Computed values

When MgPd7Se2 (I4/mmm) is calculated with r2SCAN meta-GGA, the reflectance at 450 nm is 52 %, the reflectance at 550 nm is 61 %, the reflectance at 633 nm is 61 % and the reflectance at 650 nm is 61 %.

We ran r2SCAN meta-GGA on SrZn2AlGe (I4mm, No. 107) and found that its reflectance at 450 nm is 52 %, its reflectance at 550 nm is 52 %, its reflectance at 633 nm is 47 % and its reflectance at 650 nm is 48 %.

We ran r2SCAN meta-GGA on Zr3Si (I4/mmm, No. 139) and found that its reflectance at 450 nm is 48 %, its reflectance at 550 nm is 52 %, its reflectance at 633 nm is 58 % and its reflectance at 650 nm is 58 %.

We ran r2SCAN+rVV10 on LaHoPdTe3 (P2_1/m, No. 11) and found that its reflectance at 450 nm is 40 %, its reflectance at 550 nm is 42 %, its reflectance at 633 nm is 40 % and its reflectance at 650 nm is 39 %.

When Zr4AuZnC2 (P-6m2, No. 187) is calculated with r2SCAN meta-GGA, the reflectance at 450 nm is 45 %, the reflectance at 550 nm is 34 %, the reflectance at 633 nm is 35 % and the reflectance at 650 nm is 36 %.

When SrMg2Pt (Cmcm, No. 63) is calculated with r2SCAN meta-GGA, the reflectance at 450 nm is 52 %, the reflectance at 550 nm is 56 %, the reflectance at 633 nm is 65 % and the reflectance at 650 nm is 67 %.

When CaIrIn6 (P4/mmm) is calculated with r2SCAN meta-GGA, the reflectance at 450 nm is 62 %, the reflectance at 550 nm is 59 %, the reflectance at 633 nm is 55 % and the reflectance at 650 nm is 54 %.

When Ta5Mn4Pd (P4/mmm, No. 123) is calculated with r2SCAN meta-GGA, the reflectance at 450 nm is 57 %, the reflectance at 550 nm is 57 %, the reflectance at 633 nm is 55 % and the reflectance at 650 nm is 55 %.

When LuFe2Si2 (I4/mmm) is calculated with r2SCAN meta-GGA, the reflectance at 450 nm is 39 %, the reflectance at 550 nm is 47 %, the reflectance at 633 nm is 48 % and the reflectance at 650 nm is 49 %.

We ran r2SCAN meta-GGA on Y3CoAl3Si2 (P-62m, No. 189) and found that its reflectance at 450 nm is 51 %, its reflectance at 550 nm is 51 %, its reflectance at 633 nm is 50 % and its reflectance at 650 nm is 51 %.

We ran r2SCAN+rVV10 on NbRhTe5 (Cmcm) and found that its reflectance at 450 nm is 43 %, its reflectance at 550 nm is 42 %, its reflectance at 633 nm is 42 % and its reflectance at 650 nm is 42 %.

We ran r2SCAN meta-GGA on Sr5InAl5 (P-6m2, No. 187) and found that its reflectance at 450 nm is 50 %, its reflectance at 550 nm is 52 %, its reflectance at 633 nm is 52 % and its reflectance at 650 nm is 51 %.

When VIrAl2 (P4/mmm, No. 123) is calculated with r2SCAN meta-GGA, the reflectance at 450 nm is 49 %, the reflectance at 550 nm is 56 %, the reflectance at 633 nm is 62 % and the reflectance at 650 nm is 62 %.

When Nb5Si2Sb (I4/mcm) is calculated with r2SCAN meta-GGA, the reflectance at 450 nm is 47 %, the reflectance at 550 nm is 51 %, the reflectance at 633 nm is 51 % and the reflectance at 650 nm is 51 %.

We ran r2SCAN meta-GGA on Ca2PtAu3Ge4 (P-4m2, No. 115) and found that its reflectance at 450 nm is 41 %, its reflectance at 550 nm is 49 %, its reflectance at 633 nm is 62 % and its reflectance at 650 nm is 64 %.

We ran r2SCAN meta-GGA on Y2HfPd9 (P4/mmm, No. 123) and found that its reflectance at 450 nm is 60 %, its reflectance at 550 nm is 56 %, its reflectance at 633 nm is 53 % and its reflectance at 650 nm is 52 %.

When Sc5NiGa4 (P4/mmm, No. 123) is calculated with r2SCAN meta-GGA, the reflectance at 450 nm is 52 %, the reflectance at 550 nm is 54 %, the reflectance at 633 nm is 55 % and the reflectance at 650 nm is 56 %.

We ran r2SCAN meta-GGA on VMn2Zn (P4/mmm, No. 123) and found that its reflectance at 450 nm is 54 %, its reflectance at 550 nm is 51 %, its reflectance at 633 nm is 49 % and its reflectance at 650 nm is 49 %.

When Ca8MgAu2 (C2/m, No. 12) is calculated with r2SCAN meta-GGA, the reflectance at 450 nm is 63 %, the reflectance at 550 nm is 70 %, the reflectance at 633 nm is 70 % and the reflectance at 650 nm is 71 %.

We ran r2SCAN meta-GGA on La3Cu4Sn2Ge2 (Immm, No. 71) and found that its reflectance at 450 nm is 50 %, its reflectance at 550 nm is 48 %, its reflectance at 633 nm is 49 % and its reflectance at 650 nm is 49 %.

When TaCuSi2 (P4/nmm) is calculated with r2SCAN meta-GGA, the reflectance at 450 nm is 52 %, the reflectance at 550 nm is 54 %, the reflectance at 633 nm is 56 % and the reflectance at 650 nm is 55 %.

When Y2NbRu2 (Immm, No. 71) is calculated with r2SCAN meta-GGA, the reflectance at 450 nm is 57 %, the reflectance at 550 nm is 55 %, the reflectance at 633 nm is 58 % and the reflectance at 650 nm is 58 %.

When V2WMoC3 (Cm, No. 8) is calculated with r2SCAN meta-GGA, the reflectance at 450 nm is 52 %, the reflectance at 550 nm is 53 %, the reflectance at 633 nm is 54 % and the reflectance at 650 nm is 55 %.

When Mg4Zn3Ga (R-3m, No. 166) is calculated with r2SCAN meta-GGA, the reflectance at 450 nm is 73 %, the reflectance at 550 nm is 75 %, the reflectance at 633 nm is 90 % and the reflectance at 650 nm is 90 %.